First-principles data

Task: estimate the DFT-PBEsol result for ordered Hg0.8Zn0.2S0.6Se0.4 in No. 160 (in the Cd4ZnS3Se2 lattice) (remark: without LO-TO splitting).
Answer: highest phonon wavenumber at q = 0 (without LO–TO splitting) 317 1/cm